Simulation summary

With r²SCAN+rVV10, we obtain for P3121 beryllium fluoride (10-10)/Fm-3m hafnium oxide (110) a shortest distance across of 1.53 Å.
With r²SCAN+rVV10, we obtain for P-62m tantalum nitride (11-20)/I-4 InPS4(100) a shortest distance across of 2.23 Å.
Calculations on P63/mmc Ru(0001) on R-3m Bi2Se3(0001) with r²SCAN+rVV10 yield a shortest distance across of 2.46 Å and an interface dipole of 0.41 eV.
Calculations on Fm-3m VN(100) on I4/mmm Sr2TiO4(001) with r²SCAN+rVV10 yield a shortest distance across of 1.84 Å and an interface dipole of 2.20 eV.
With r²SCAN+rVV10, we obtain for Fm-3m triiron silicide (111)/R3m indium monoselenide (0001) a shortest distance across of 2.38 Å and an interface dipole of -1.57 eV.
Calculations on P6/mmm AlB2(10-12) on R-3m KLaO2(0001), fit 2 with r²SCAN+rVV10 yield a shortest distance across of 3.00 Å and an interface dipole of 3.22 eV.
Calculations on Pm-3m NbRh3(100) on I-4 Cu2ZnSnS4(100) with r²SCAN+rVV10 yield a shortest distance across of 2.26 Å and an interface dipole of -0.25 eV.
With r²SCAN+rVV10, we obtain for R32 trinickel diselenide (11-20)/Cmc21 Mg2PN3(100) a shortest distance across of 1.92 Å and an interface dipole of 2.17 eV.
Calculations on Fd-3m LuIr2(110) on Pca21 ZrO2(110), fit 2 with r²SCAN+rVV10 yield a shortest distance across of 2.18 Å and an interface dipole of 1.41 eV.
With r²SCAN+rVV10, we obtain for Fm-3m titanium nitride (100)/Cmcm indium(I) bromide (010) a shortest distance across of 3.06 Å and an interface dipole of -0.32 eV.
Calculations on Fm-3m Rh(100) on Fm-3m NaCl(100) with r²SCAN+rVV10 yield a shortest distance across of 2.64 Å and an interface dipole of 1.95 eV.
With r²SCAN+rVV10, we obtain for P63/mmc lanthanum(0001)/I41/amd zirconium silicate (100) a shortest distance across of 2.50 Å and an interface dipole of -0.183 eV.
With r²SCAN+rVV10, we obtain for Fm-3m aluminum(111)/I41md niobium phosphide (001) a shortest distance across of 2.65 Å.
With r²SCAN+rVV10, we obtain for P6/mmm zirconium diboride (10-11)/P213 zirconium oxysulfide (110) a shortest distance across of 1.92 Å and an interface dipole of -0.37 eV.
With r²SCAN+rVV10, we obtain for Cmcm zirconium disilicide (010)/I-42m copper cadmium tin sulfide (001) a shortest distance across of 2.44 Å and an interface dipole of -1.34 eV.
Calculations on P63/mmc Hf3Al3C5(0001)/R3m barium titanate (11-20) with r²SCAN+rVV10 yield a shortest distance across of 1.75 Å and an interface dipole of 0.27 eV.
With r²SCAN+rVV10, we obtain for Pa-3 palladium diarsenide (111)/P63/mmc boron nitride (0001) a shortest distance across of 2.62 Å and an interface dipole of 1.25 eV.
With r²SCAN+rVV10, we obtain for I-43d Sc4C3(110)/F-43m aluminum antimonide (110) a shortest distance across of 1.93 Å.
Calculations on P63/mmc nickel antimonide (10-11)/Pnma LaAsTe(001) with r²SCAN+rVV10 yield a shortest distance across of 2.52 Å and an interface dipole of 0.57 eV.
Calculations on P-62m TaN(10-10) on I-42m Cu2CdSnS4(103) with r²SCAN+rVV10 yield a shortest distance across of 2.13 Å and an interface dipole of -1.33 eV.
Calculations on R-3m antimony(0001)/F-43m boron nitride (110) with r²SCAN+rVV10 yield a shortest distance across of 3.40 Å and an interface dipole of 0.08 eV.
Calculations on P63/mmc C(0001) on F-43m InSb(110) with r²SCAN+rVV10 yield a shortest distance across of 3.61 Å and an interface dipole of -0.250 eV.
With r²SCAN+rVV10, we obtain for I4/mmm indium(110)/Pbcm lead(II) oxide (100), lattice match 2 a shortest distance across of 3.57 Å and an interface dipole of 0.359 eV.
Calculations on Fm-3m triiron silicide (100)/P4/nmm BaZrN2(001) with r²SCAN+rVV10 yield a shortest distance across of 1.96 Å and an interface dipole of 3.23 eV.